Computed values

ordered Cs0.5Li0.5Ni6SbO9 (P1, No. 1) was studied in r2SCAN+U, where its area fraction of the dominant facet family in the Wulff shape equals 66 %.